DFT results

Calculations on Ca2MgPd3 in R-3m, #166 with r2SCAN meta-GGA yield an asymmetry parameter η of the Pd EFG tensor of 0.90, a magnitude of the Pd quadrupole coupling constant of 190 MHz and a maximum palladium nuclear quadrupole resonance (NQR) frequency of 51.1 MHz.
Calculations on Th2AuSi3 in P-6m2, #187 with r2SCAN meta-GGA yield an asymmetry parameter η of the Th EFG tensor of 0.00.
With r2SCAN meta-GGA, we obtain for BaMg2PtAl in P4/mmm, #123 an asymmetry parameter η of the Ba EFG tensor of 0.00, an electric field gradient Vzz at Mg of -4.54 ×10²¹ V/m² and an asymmetry parameter η of the Mg EFG tensor of 0.14.
Calculations on GdLuHg2 in P4/mmm with r2SCAN meta-GGA yield an asymmetry parameter η of the Gd EFG tensor of 0.00, an electric field gradient Vzz at Lu of 3.23 ×10²¹ V/m² and an asymmetry parameter η of the Lu EFG tensor of 0.00.
With r2SCAN meta-GGA, we obtain for Rb4AgZn3F12 in Im-3m, #229 an asymmetry parameter η of the Zn EFG tensor of 0.00, a magnitude of the Zn quadrupole coupling constant of 7.41 MHz and a maximum zinc nuclear quadrupole resonance (NQR) frequency of 2.22 MHz.
With r2SCAN meta-GGA, we obtain for Rh2PtBi4 in Fdd2, #43 an asymmetry parameter η of the Rh EFG tensor of 0.96.
Calculations on Sr3GaAl in Pmmn, #59 with r2SCAN meta-GGA yield an asymmetry parameter η of the Ga EFG tensor of 0.98 and an asymmetry parameter η of the Al EFG tensor of 0.70.
With r2SCAN meta-GGA, we obtain for Cu3PSe4 in P-43m, #215 an asymmetry parameter η of the Se EFG tensor of 0.00.
With r²SCAN+U, we obtain for quadruple perovskite DyCu3Fe4O12 in Im-3, #204 an asymmetry parameter η of the Fe EFG tensor of 0.00, an electric field gradient Vzz at O of 8.30 ×10²¹ V/m², an asymmetry parameter η of the O EFG tensor of 0.95, a magnitude of the O quadrupole coupling constant of 5.14 MHz and a maximum oxygen nuclear quadrupole resonance (NQR) frequency of 1.37 MHz.
With r²SCAN+rVV10, we obtain for CaLaN in P3m1, #156 an asymmetry parameter η of the N EFG tensor of 0.00.
With r²SCAN+rVV10, we obtain for ZnSc2Te4 spinel an asymmetry parameter η of the Te EFG tensor of 0.00.
Calculations on TaIr5Ga4 in P4/mmm, #123 with r2SCAN meta-GGA yield an asymmetry parameter η of the Ta EFG tensor of 0.00.